- tetragonal BiSbNb2O8 (I-4): SevenNet-0 (machine-learned potential) cell volume 326.2 Å³, number of atoms in the cell 24
- cubic W7Mo (Im-3m): PBEsol cell volume 250.4 Å³, number of formula units Z 2